DFT results

With BEEF-vdW, we obtain for a (100)-oriented surface of Ir3Co (space group Imm2) (8.1 Å thick layer) a net magnetization of 0.55 μ_B/atom.
With DFT-r2SCAN, we obtain for Sc3AlO (space group Pm-3m) an average volume per atom of 16.7 A^3/atom.